{"formula": "dicesium uranyl tetrachloride (Cs₂UO₂Cl₄)", "sg": "C2/m", "xc": "r²SCAN", "total magnetic moment per formula unit [μB]": 0.00}
{"formula": "CuCoCrO4", "sg": "P4122", "xc": "r2SCAN+U", "total magnetic moment per formula unit [μB]": 2.00}
{"formula": "BiMnO₅As", "sg": "P1̄", "xc": "HSE", "total magnetic moment per formula unit [μB]": 0.00}
{"formula": "TcReO₆", "sg": "Fm3̄m", "xc": "r²SCAN", "total magnetic moment per formula unit [μB]": 0.00}